| formula | symmetry | method | result |
|---|---|---|---|
| orthorhombic AgLi<sub>2</sub>Sb | Cmcm, #63 | DFT-PBE | unit cell volume (16 atoms) 331.3 Å³ |
| orthorhombic I<sub>2</sub>OV | Immm, #71 | r2SCAN+U+rVV10 | unit cell volume 202.0 Å³; number of formula units Z 2 |
| ZrTiN2 | R-3m | SevenNet-l3i5 (machine-learned potential) | cell volume V (hexagonal axes) 131.4 Å³; number of formula units Z 3; volume per atom 10.95 Å³ |
| orthorhombic CdCs<sub>2</sub>S<sub>2</sub> | Ibam, #72 | r2SCAN+rVV10 | cell volume V 685.2 Å³; number of atoms in the cell 20 |
| SnAs3 | Pmm2 | BEEF-vdW | volume of the conventional unit cell (4 atoms) 100.1 Å³ |
| tetragonal Ca<sub>2</sub>In<sub>8</sub>Pt | P4/mmm, #123 | DFT-r2SCAN | cell volume V 268.3 Å³; number of formula units Z 1 |
| trigonal As<sub>2</sub>AuHgNaSr | P3m1, #156 | r2SCAN+rVV10 | volume of the unit cell (Z = 1) 138.5 Å³ |
| monoclinic Au<sub>3</sub>Co<sub>2</sub>Cu<sub>3</sub> | P2/m, #10 | EAM (force field) | volume of the conventional unit cell (Z = 1) 109.9 Å³ |